We ran r2SCAN+rVV10 with HSE06 band edges on a tetragonal NaMgAs (001)/rhombohedral CuFeO$_{2}$ (01$\bar{1}$2) junction and found that its valence-band edge of NaMgAs above that of CuFeO$_{2}$ is 0.816 eV and its conduction-band edge of NaMgAs above that of CuFeO$_{2}$ is 0.856 eV.

We ran r2SCAN+rVV10 on C6H18F4GeP2 in P21/c and found that its hole effective mass at 4 degrees from the crystallographic c direction is 3.8 mₑ, its hole effective mass along the b axis is 5.2 mₑ and its hole effective mass at 4° from the normal to the bc plane is 12 mₑ.

When cubic AlSb (110) covered by cubic PtIn$_{2}$ (110) is calculated with r2SCAN+rVV10 with HSE06 band edges (remark: this method failed a lab check: a barrier's change between two metals on one substrate), the electron barrier height is 0.999 eV and the hole barrier height is 0.555 eV.

When V2WRu5 in Pbam is calculated with r2SCAN meta-GGA, the principal component of the electric field gradient at the vanadium site is 1.99 ×10²¹ V/m², the V-site field-gradient asymmetry parameter is 0.68, the magnitude of the V quadrupole coupling constant is 2.50 MHz, the frequency of the uppermost V NQR line is 0.510 MHz, the principal component of the electric field gradient at the tungsten site is 10.7 ×10²¹ V/m² and the W-site field-gradient asymmetry parameter is 0.16.

We ran r2SCAN meta-GGA on SrGeO$_{3}$ in Pm$\bar{3}$m, cubic and found that its root-mean-square displacement of Sr along one axis at 298 K is 0.067 Å, its root-mean-square displacement of Ge along one axis at 298 K is 0.050 Å and its root-mean-square displacement of O along one axis at 298 K is 0.082 Å.

We ran r2SCAN+rVV10 with HSE06 band edges on a PtS$_{2}$/Mo$_{0.5}$W$_{0.5}$Se$_{2}$ heterobilayer and found that its conduction-band edge of PtS$_{2}$ above that of Mo$_{0.5}$W$_{0.5}$Se$_{2}$ is -0.516 eV.

We ran r2SCAN meta-GGA on Ca2Ir4ZnP3 in P-4m2 and found that its C11 is 235 GPa, its C12 is 137 GPa, its C13 is 138 GPa, its C33 is 271 GPa, its C44 is 60.4 GPa and its C66 is 78.8 GPa.

We ran HSE06 hybrid DFT on a defect pair of Cl on the O site and Li on the Ga site in beta-Ga$_{2}$O$_{3}$ in C2/m, monoclinic (remark: the host may rearrange around Cl_O–Li_Ga(+2)) and found that its total magnetisation (charge state +2) is 1 Bohr magnetons.

We ran DFT (PBEsol) on a (100) slab of EuTiO$_{3}$Cl in C2/m, monoclinic (slab thickness = 9.3 Å) and found that its work function Φ is 5.50 eV.

We ran r2SCAN meta-GGA on Pt$_{2}$ZrGa in Fm$\bar{3}$m, cubic and found that its Re ε$_{r}$ at 633 nm wavelength is -0.78 and its ε″(633 nm) is 9.0.

We ran r2SCAN meta-GGA on SrLaC$_{4}$ in C2/m, monoclinic and found that its formation energy per atom is -0.21 eV per atom.

We ran HSE06 hybrid DFT on Cu on Zn's site next to interstitial Li in wurtzite ZnO in P63mc and found that its total magnetisation (charge state +1) is 1 Bohr magnetons and its total magnetisation (charge state 0) is 0 Bohr magnetons.

When Co$_{2}$Pt$_{3}$NiAu$_{2}$ in P$\bar{1}$, triclinic is calculated with PBEsol+DMFT, the max. long-lived d moment (PM state) is 1.675 Bohr magnetons and the max. instantaneous d moment is 1.901 Bohr magnetons.

When Pd$_{2}$O$_{3}$ in C2/m, monoclinic is calculated with r2SCAN meta-GGA, the Pd–O nearest-neighbor distance is 1.95 Å.

We ran DFT (PBEsol) on TiAlC$_{2}$ in P4/mmm, tetragonal and found that its formation energy per atom is -0.10 eV per atom.

We ran r2SCAN+rVV10 on Tl$_{2}$TcBr$_{5}$Cl in I4mm, tetragonal and found that its maximum local spin magnetic moment μ$_{spin}$ within a sphere is 2.04 Bohr magnetons.

We ran DFT (PBEsol) on TiCu3Zn4 in P4/mmm and found that its average DOS within approximately ±0.2 eV of the Fermi level is 0.510 states/eV per atom, its isotropic shear modulus μ (Hill approximation) is 50.55 GPa, its aggregate Young's modulus Y (VRH) is 134.2 GPa, its C$_{11}$ is 189.8 GPa, its C$_{12}$ is 83.40 GPa and its C$_{13}$ is 117.3 GPa.

We ran SCAN+rVV10 on Hf$_{9}$Se$_{2}$S$_{16}$ in C2/m, monoclinic (two dopants in close proximity) (remark: doubtful: it includes the strain energy of another functional's geometry) and found that its pair interaction energy (negative = attractive) is 0.013 eV.

When F on the O site in C$_{15}$H$_{15}$NO$_{8}$ in P$\bar{1}$, triclinic (2i Wyckoff site with reduced coordinates (0.05, 0.11, 0.1)) is calculated with r2SCAN+rVV10 with HSE06 band edges, the E$_{ZPL}$ (electron capture, initial charge +1) is 1.94 eV and the classical electron capture barrier for charge state +1 is 0.27 eV.

We ran DFT (PBEsol) on Zr2NbIn in P4/mmm (remark: without LO-TO splitting) and found that its highest Γ-point phonon frequency is 198 cm-1.

We ran r2SCAN meta-GGA on AuGaS$_{2}$ in Cc, monoclinic and found that its cell volume per atom is 21.9 A^3/atom.

When PtV$_{2}$S$_{6}$ in C2/m, monoclinic is calculated with r2SCAN+rVV10, the total DOS at the Fermi energy calculated with SOC is 0.18 per eV per atom and the cohesive energy E$_{c}$ including the spin-orbit interaction is 4.51 eV per atom.

When TiV$_{6}$W in Amm2, orthorhombic is calculated with r2SCAN meta-GGA, the total DOS at the Fermi energy calculated with SOC is 1.21 per eV per atom and the cohesive energy E$_{c}$ including the spin-orbit interaction is 5.00 eV per atom.

We ran r2SCAN+rVV10 with HSE06 band edges on cubic Lu$_{2}$O$_{3}$ (110) covered by W (110) [Pm$\bar{3}$n] (remark: this method failed a lab check: a barrier's change between two metals on one substrate) and found that its electron barrier height is 1.73 eV and its hole barrier height is 3.98 eV.